First-principles data

| formula | symmetry | system | functional | remark | result |
|---|---|---|---|---|---|
| Ca2Pd2CoNiP4 | C222, No. 21 | - | r²SCAN+rVV10 | - | energy of formation -0.9 eV per atom |
| OsICl6 | C2/m | - | r²SCAN+rVV10 shifted to the HSE06 gap | - | refractive index at 589 nm (nearly perpendicular to the bc plane) 2.60; refractive index at 589 nm (at 9° from c) 2.66; refractive index at 589 nm (along b) 2.84 |
| CuS2C2O6F6 | P-1, No. 2 | -0.5% [010] uniaxial strain | PBEsol+DMFT | - | largest lasting moment of a d shell in the paramagnet 0.953 μB; largest instantaneous moment of a d shell 0.982 μB |
| Li3Gd(BO3)2 | P21/c, No. 14 | - | r²SCAN | - | energy above hull 0.0 meV/atom; cohesive energy 5.98 eV/atom; density 3.92 g/cm³ |
| LuCuSn | P63/mmc, No. 194 | - | HSE12s+SOC | - | calculated band gap 0.0 eV |
| CsSF5 | P21/m, No. 11 | - | r²SCAN | - | energy of formation -2.1 eV per atom |
| Ta5VW4 | P4/mmm, No. 123 | - | r²SCAN | - | electrons per atom (filled shells, Ta 5d) 4.0; band centre from the Fermi level (filled shells, Ta 5d) -2.13 eV; electrons per atom (filled shells, V 3d) 3.8; band centre from the Fermi level (filled shells, V 3d) -1.57 eV; electrons per atom (filled shells, W 5d) 5.0; band centre from the Fermi level (filled shells, W 5d) -2.06 eV |
| Zr6AlC4 | Cmcm, No. 63 | - | r²SCAN | - | bulk modulus 169 GPa |
| Sr2PdSnO6 | P21/c, No. 14 | - | r²SCAN | - | electron mass (along b) 1.1 m_e; electron mass (normal to the ab plane) 1.3 m_e; electron mass (along a) 1.3 m_e |
| Mg3Te2Se | Immm, No. 71 | - | PBEsol+D3(BJ) | - | volume 23 Å³ per atom |
| VMoCr2 | F-43m, No. 216 | - | r²SCAN | - | net moment 0.0 μB per atom |
| ErMn2 | P63/mmc, No. 194 | - | r²SCAN | - | elastic constant (C11) 123 GPa; elastic constant (C12) 26.9 GPa; elastic constant (C13) 23.2 GPa; elastic constant (C33) 126 GPa; elastic constant (C44) 39.0 GPa |
| Cu2CoSiO5 | C2/m, No. 12 | temperature: 300, grain: 50 | Boltzmann equation in PET-OMat, on a structure that the potential relaxed and DFT didn't | - | mean width of the phonons, as a share of their frequency, at 300 K by the Boltzmann equation in a learned potential 4.67 %; share of the lattice thermal conductivity that is tunnelling between modes at 300 K by the Boltzmann equation in a learned potential 18.63 %; share of the heat-carrying phonons' scattering that is by four-phonon collisions at 300 K by the Boltzmann equation in a learned potential 17.0 %; free path beyond which half of the heat is carried at 300 K by the Boltzmann equation in a learned potential 24.7 nm |
| AlNb3(AsO4)6 | R3, No. 146 | - | r²SCAN | signs depend on the cell's orientation | piezoelectric strain coefficient (d11) 0.0 pC/N; piezoelectric strain coefficient (d14) -2.0 pC/N; piezoelectric strain coefficient (d15) 2.5 pC/N; piezoelectric strain coefficient (d22) 0.6 pC/N; piezoelectric strain coefficient (d31) -0.4 pC/N; piezoelectric strain coefficient (d33) -0.8 pC/N |
| PdTa2O6 | P-421m, No. 113 | - | HSE06 | - | calculated smallest direct gap 1.688 eV |
| CoRh5Ga6 | Immm, No. 71 | - | r²SCAN | - | net moment 0.0 μB per atom |